1. BaSnTeO6 in P-31c, electrons: r2SCAN + SOC Seebeck coefficient (1e+18 cm⁻³ doping, 900 K) -543 μV K⁻¹, Seebeck coefficient (1e+19 cm⁻³ doping, 900 K) -347 μV K⁻¹, Seebeck coefficient (1e+20 cm⁻³ doping, 900 K) -165 μV K⁻¹
2. GaS₃Sc in Pnma, No. 62, electron carriers: HSE06 + SOC Seebeck coefficient (1e+18 cm⁻³ doping, 900 K) -760 μV K⁻¹, Seebeck coefficient (1e+19 cm⁻³ doping, 900 K) -562 μV K⁻¹, Seebeck coefficient (1e+20 cm⁻³ doping, 900 K) -364 μV K⁻¹, Seebeck coefficient (1e+21 cm⁻³ doping, 900 K) -168 μV K⁻¹
3. NaCl-type LaSb, electron carriers: HSE06 + SOC Seebeck coefficient (1e+18 cm⁻³ doping, 900 K) -25 μV K⁻¹, Seebeck coefficient (1e+19 cm⁻³ doping, 900 K) -26 μV K⁻¹, Seebeck coefficient (1e+20 cm⁻³ doping, 900 K) -32 μV K⁻¹, Seebeck coefficient (1e+21 cm⁻³ doping, 900 K) -47 μV K⁻¹
4. As₂O₇SrZn in P2₁/c, No. 14, electron carriers: r2SCAN + SOC Seebeck coefficient (1e+18 cm⁻³ doping, 900 K) -533 μV K⁻¹, Seebeck coefficient (1e+19 cm⁻³ doping, 900 K) -336 μV K⁻¹, Seebeck coefficient (1e+20 cm⁻³ doping, 900 K) -155 μV K⁻¹
5. Cd₄O₅Zn in R3m, No. 160, electron carriers: HSE06 + SOC Seebeck coefficient (1e+18 cm⁻³ doping, 900 K) -418 μV K⁻¹, Seebeck coefficient (1e+19 cm⁻³ doping, 900 K) -230 μV K⁻¹, Seebeck coefficient (1e+20 cm⁻³ doping, 900 K) -84 μV K⁻¹
6. Cu₂Ga₂S₃Te in C2, No. 5, electron carriers: r2SCAN + SOC Seebeck coefficient (1e+18 cm⁻³ doping, 900 K) -411 μV K⁻¹, Seebeck coefficient (1e+19 cm⁻³ doping, 900 K) -227 μV K⁻¹, Seebeck coefficient (1e+20 cm⁻³ doping, 900 K) -101 μV K⁻¹
7. Ba₂O₃Sr in P3̄m1, No. 164, free holes: HSE06 + SOC Seebeck coefficient (1e+18 cm⁻³ doping, 900 K) 879 μV K⁻¹, Seebeck coefficient (1e+19 cm⁻³ doping, 900 K) 681 μV K⁻¹, Seebeck coefficient (1e+20 cm⁻³ doping, 900 K) 483 μV K⁻¹, Seebeck coefficient (1e+21 cm⁻³ doping, 900 K) 288 μV K⁻¹
8. SeSiTh in I4/mmm, No. 139, free holes: HSE06 + SOC Seebeck coefficient (1e+19 cm⁻³ doping, 900 K) 26 μV K⁻¹, Seebeck coefficient (1e+20 cm⁻³ doping, 900 K) 33 μV K⁻¹
9. Cu2ZnSnTeSe3 in Cm, holes: r2SCAN + SOC (remark: The undoped crystal's own electrons and holes change the coefficient by 10 μV/K or more up to 10¹⁹ per cm³ at 300 K, up to 10²⁰ at 600 K and up to 10²⁰ at 900 K, and the second set's often at heavier doping and lower temperature too. Those values, of which some even have their sign reversed, hang on the overlap, and on giving electrons and holes the same relaxation time. r2SCAN can close a real gap. HSE06 gives these bands a gap of 0.48 eV) Seebeck coefficient (1e+18 cm⁻³ doping, 900 K) -37 μV K⁻¹, Seebeck coefficient (1e+19 cm⁻³ doping, 900 K) -23 μV K⁻¹, Seebeck coefficient (1e+20 cm⁻³ doping, 900 K) 108 μV K⁻¹, Seebeck coefficient (1e+21 cm⁻³ doping, 900 K) 139 μV K⁻¹
10. delafossite AgO₂Sc in R3̄m, No. 166, free holes: r2SCAN + SOC Seebeck coefficient (1e+18 cm⁻³ doping, 900 K) 830 μV K⁻¹, Seebeck coefficient (1e+19 cm⁻³ doping, 900 K) 632 μV K⁻¹, Seebeck coefficient (1e+20 cm⁻³ doping, 900 K) 434 μV K⁻¹, Seebeck coefficient (1e+21 cm⁻³ doping, 900 K) 240 μV K⁻¹
11. BBaF₂GaO₃ in P6₃/m, No. 176, free holes: HSE06 + SOC Seebeck coefficient (1e+18 cm⁻³ doping, 900 K) 844 μV K⁻¹, Seebeck coefficient (1e+19 cm⁻³ doping, 900 K) 645 μV K⁻¹, Seebeck coefficient (1e+20 cm⁻³ doping, 900 K) 447 μV K⁻¹, Seebeck coefficient (1e+21 cm⁻³ doping, 900 K) 247 μV K⁻¹
12. BF₆In₃ in Cmcm, No. 63, free holes: r2SCAN + SOC Seebeck coefficient (1e+18 cm⁻³ doping, 900 K) 691 μV K⁻¹, Seebeck coefficient (1e+19 cm⁻³ doping, 900 K) 493 μV K⁻¹, Seebeck coefficient (1e+20 cm⁻³ doping, 900 K) 296 μV K⁻¹, Seebeck coefficient (1e+21 cm⁻³ doping, 900 K) 116 μV K⁻¹
13. Bi₃S₆Sb in P2₁/m, No. 11, electron carriers: HSE06 + SOC Seebeck coefficient (1e+18 cm⁻³ doping, 900 K) -578 μV K⁻¹, Seebeck coefficient (1e+19 cm⁻³ doping, 900 K) -389 μV K⁻¹, Seebeck coefficient (1e+20 cm⁻³ doping, 900 K) -198 μV K⁻¹, Seebeck coefficient (1e+21 cm⁻³ doping, 900 K) -62 μV K⁻¹
14. BaNb₂O₆ in Pbam, No. 55, electron carriers: r2SCAN + SOC Seebeck coefficient (1e+18 cm⁻³ doping, 900 K) -746 μV K⁻¹, Seebeck coefficient (1e+19 cm⁻³ doping, 900 K) -548 μV K⁻¹, Seebeck coefficient (1e+20 cm⁻³ doping, 900 K) -353 μV K⁻¹, Seebeck coefficient (1e+21 cm⁻³ doping, 900 K) -176 μV K⁻¹
15. perovskite CeO₃Sr, free holes: HSE06 + SOC Seebeck coefficient (1e+18 cm⁻³ doping, 900 K) 834 μV K⁻¹, Seebeck coefficient (1e+19 cm⁻³ doping, 900 K) 635 μV K⁻¹, Seebeck coefficient (1e+20 cm⁻³ doping, 900 K) 437 μV K⁻¹, Seebeck coefficient (1e+21 cm⁻³ doping, 900 K) 242 μV K⁻¹
16. SSe₃W₂ in P6̄m2, No. 187, free holes: r2SCAN + SOC (remark: The undoped crystal's own electrons and holes change the coefficient by 10 μV/K or more up to 10¹⁸ per cm³ at 600 K and up to 10¹⁹ at 900 K, and the second set's often at heavier doping and lower temperature too. Those values, of which some even have their sign reversed, hang on the gap, and on giving electrons and holes the same relaxation time. r2SCAN usually makes a gap too narrow. HSE06 gives these bands a gap of 0.77 eV) Seebeck coefficient (1e+19 cm⁻³ doping, 900 K) 306 μV K⁻¹, Seebeck coefficient (1e+20 cm⁻³ doping, 900 K) 268 μV K⁻¹, Seebeck coefficient (1e+21 cm⁻³ doping, 900 K) 97 μV K⁻¹
17. AlGa₃Sb₄ in P4̄3m, No. 215, electron carriers: HSE06 + SOC Seebeck coefficient (1e+18 cm⁻³ doping, 900 K) -520 μV K⁻¹, Seebeck coefficient (1e+19 cm⁻³ doping, 900 K) -355 μV K⁻¹, Seebeck coefficient (1e+20 cm⁻³ doping, 900 K) -186 μV K⁻¹, Seebeck coefficient (1e+21 cm⁻³ doping, 900 K) -94 μV K⁻¹
18. Ba₄CuO₁₂W₂Y in P4/mmm, No. 123, free holes: HSE06 + SOC Seebeck coefficient (1e+18 cm⁻³ doping, 900 K) 753 μV K⁻¹, Seebeck coefficient (1e+19 cm⁻³ doping, 900 K) 578 μV K⁻¹, Seebeck coefficient (1e+20 cm⁻³ doping, 900 K) 380 μV K⁻¹, Seebeck coefficient (1e+21 cm⁻³ doping, 900 K) 182 μV K⁻¹
19. Te in R-3, holes: HSE06 + SOC Seebeck coefficient (1e+18 cm⁻³ doping, 900 K) 167 μV K⁻¹, Seebeck coefficient (1e+19 cm⁻³ doping, 900 K) 476 μV K⁻¹, Seebeck coefficient (1e+20 cm⁻³ doping, 900 K) 331 μV K⁻¹, Seebeck coefficient (1e+21 cm⁻³ doping, 900 K) 146 μV K⁻¹
20. antifluorite Rb2O in Fm-3m, holes: HSE06 + SOC Seebeck coefficient (1e+18 cm⁻³ doping, 900 K) 929 μV K⁻¹, Seebeck coefficient (1e+19 cm⁻³ doping, 900 K) 730 μV K⁻¹, Seebeck coefficient (1e+20 cm⁻³ doping, 900 K) 532 μV K⁻¹, Seebeck coefficient (1e+21 cm⁻³ doping, 900 K) 334 μV K⁻¹
21. BaRh2Si9 in C2/c, holes: HSE06 + SOC Seebeck coefficient (1e+18 cm⁻³ doping, 900 K) 86 μV K⁻¹, Seebeck coefficient (1e+19 cm⁻³ doping, 900 K) 145 μV K⁻¹, Seebeck coefficient (1e+20 cm⁻³ doping, 900 K) 273 μV K⁻¹, Seebeck coefficient (1e+21 cm⁻³ doping, 900 K) 124 μV K⁻¹
22. FP₃Sr₅ in P6₃/mcm, No. 193, free holes: HSE06 + SOC Seebeck coefficient (1e+18 cm⁻³ doping, 900 K) 476 μV K⁻¹, Seebeck coefficient (1e+19 cm⁻³ doping, 900 K) 282 μV K⁻¹, Seebeck coefficient (1e+20 cm⁻³ doping, 900 K) 118 μV K⁻¹
23. Sr2LuNbO6 in P21/c, holes: r2SCAN + SOC Seebeck coefficient (1e+18 cm⁻³ doping, 900 K) 860 μV K⁻¹, Seebeck coefficient (1e+19 cm⁻³ doping, 900 K) 661 μV K⁻¹, Seebeck coefficient (1e+20 cm⁻³ doping, 900 K) 463 μV K⁻¹, Seebeck coefficient (1e+21 cm⁻³ doping, 900 K) 266 μV K⁻¹
24. Na2GeO3 in Cmc21, electrons: HSE06 + SOC Seebeck coefficient (1e+18 cm⁻³ doping, 900 K) -530 μV K⁻¹, Seebeck coefficient (1e+19 cm⁻³ doping, 900 K) -334 μV K⁻¹, Seebeck coefficient (1e+20 cm⁻³ doping, 900 K) -152 μV K⁻¹
25. Li₄P₂S₆ in P3̄m1, No. 164, free holes: r2SCAN + SOC Seebeck coefficient (1e+18 cm⁻³ doping, 900 K) 680 μV K⁻¹, Seebeck coefficient (1e+19 cm⁻³ doping, 900 K) 481 μV K⁻¹, Seebeck coefficient (1e+20 cm⁻³ doping, 900 K) 286 μV K⁻¹, Seebeck coefficient (1e+21 cm⁻³ doping, 900 K) 108 μV K⁻¹
26. CuPtAsS2 in Cmc21, electrons: HSE06 + SOC Seebeck coefficient (1e+18 cm⁻³ doping, 900 K) -67 μV K⁻¹, Seebeck coefficient (1e+19 cm⁻³ doping, 900 K) -280 μV K⁻¹, Seebeck coefficient (1e+20 cm⁻³ doping, 900 K) -286 μV K⁻¹, Seebeck coefficient (1e+21 cm⁻³ doping, 900 K) -147 μV K⁻¹
27. GeO in Pmn21, holes: HSE06 + SOC Seebeck coefficient (1e+18 cm⁻³ doping, 900 K) 614 μV K⁻¹, Seebeck coefficient (1e+19 cm⁻³ doping, 900 K) 416 μV K⁻¹, Seebeck coefficient (1e+20 cm⁻³ doping, 900 K) 226 μV K⁻¹, Seebeck coefficient (1e+21 cm⁻³ doping, 900 K) 79 μV K⁻¹
28. O₄Sn₃ in P4₂/mbc, No. 135, free holes: HSE06 + SOC Seebeck coefficient (1e+18 cm⁻³ doping, 900 K) 752 μV K⁻¹, Seebeck coefficient (1e+19 cm⁻³ doping, 900 K) 554 μV K⁻¹, Seebeck coefficient (1e+20 cm⁻³ doping, 900 K) 356 μV K⁻¹, Seebeck coefficient (1e+21 cm⁻³ doping, 900 K) 160 μV K⁻¹
29. Se₃Y₂ in C2/m, No. 12, free holes: r2SCAN + SOC Seebeck coefficient (1e+18 cm⁻³ doping, 900 K) 642 μV K⁻¹, Seebeck coefficient (1e+19 cm⁻³ doping, 900 K) 444 μV K⁻¹, Seebeck coefficient (1e+20 cm⁻³ doping, 900 K) 254 μV K⁻¹, Seebeck coefficient (1e+21 cm⁻³ doping, 900 K) 102 μV K⁻¹
30. orthorhombic Ge₃Ru₂, free holes: r2SCAN + SOC (remark: The undoped crystal's own electrons and holes change the coefficient by 10 μV/K or more up to 10¹⁸ per cm³ at 600 K and up to 10¹⁹ at 900 K, and the second set's often at heavier doping and lower temperature too. Those values hang on the gap, and on giving electrons and holes the same relaxation time. In the DFT code and without spin-orbit coupling, HSE06 gives these bands a gap of 0.87 eV) Seebeck coefficient (1e+18 cm⁻³ doping, 900 K) 243 μV K⁻¹, Seebeck coefficient (1e+19 cm⁻³ doping, 900 K) 268 μV K⁻¹, Seebeck coefficient (1e+20 cm⁻³ doping, 900 K) 143 μV K⁻¹, Seebeck coefficient (1e+21 cm⁻³ doping, 900 K) 67 μV K⁻¹
31. C₇H₇LaN₂O₈ in P1̄, No. 2, electron carriers: HSE06 + SOC (remark: The electrons are so heavy that they may hop rather than move in bands, which the calculation assumes) Seebeck coefficient (1e+18 cm⁻³ doping, 900 K) -736 μV K⁻¹, Seebeck coefficient (1e+19 cm⁻³ doping, 900 K) -538 μV K⁻¹, Seebeck coefficient (1e+20 cm⁻³ doping, 900 K) -338 μV K⁻¹, Seebeck coefficient (1e+21 cm⁻³ doping, 900 K) -129 μV K⁻¹
32. Bi₂ClO₄Tm in P4/mmm, No. 123, electron carriers: r2SCAN + SOC Seebeck coefficient (1e+18 cm⁻³ doping, 900 K) -491 μV K⁻¹, Seebeck coefficient (1e+19 cm⁻³ doping, 900 K) -296 μV K⁻¹, Seebeck coefficient (1e+20 cm⁻³ doping, 900 K) -125 μV K⁻¹